DFT results

Task: estimate the r2SCAN+rVV10 result for Pna21 LiB3O5(210) on Pna21 ZnGeN2(010).
Answer: separation work 1.05 J/m^2, shortest nearest-neighbour distance across the interface 1.42 angstrom and interface dipole potential step ΔV 0.29 eV

Q: What does r2SCAN give for monoclinic Rh₂Ca₂Ge in No. 15?
A: The Bader volume averaged over Ca sites is 14.1 Å^3, the Bader volume averaged over Rh sites is 26.3 Å^3 and the Bader volume averaged over Ge sites is 21.8 Å^3.

Task: estimate the r2SCAN result for TbTcAl in Imma.
Answer: density ρ 8.36 g/cm³, energy relative to competing phases 1 meV per atom and total DOS at the Fermi energy 0.62 per eV per atom

Task: estimate the PBEsol+DMFT at 600 K with a fixed double counting result for cubic InHfCo₂ in No. 225 (double counting: fixed, bands: pbesol, kelvin: 600).
Answer: percentage of magnetic-ion-derived states at the poorer edge of the DMFT gap Eg, reported as 0 if Eg is zero or set by a wide band 0.00 %

Task: estimate the r2SCAN result for monoclinic WBi₂Ba₂K₂TeO₁₂ in No. 10.
Answer: volume 15 Å³ per atom

Q: What does PBEsol give for monoclinic Al₂Ga₂N₃Sb in No. 8?
A: The bulk modulus K is 80 GPa.

Q: What does r2SCAN give for tetragonal GaRu₃Ta₂ in No. 123?
A: The net magnetic moment μ is 0.0 μ_B/atom.

Task: estimate the r2SCAN result for tetragonal Nb₄Ta₅Ti in No. 123.
Answer: Ti 3d orbital occupancy per atom 2.8, DOS-weighted average of E − EF over occupied Ti 3d states -1.22 eV, Ta 5d orbital occupancy per atom 4.0, DOS-weighted average of E − EF over occupied Ta 5d states -1.63 eV, Nb 4d orbital occupancy per atom 4.3 and DOS-weighted average of E − EF over occupied Nb 4d states -1.72 eV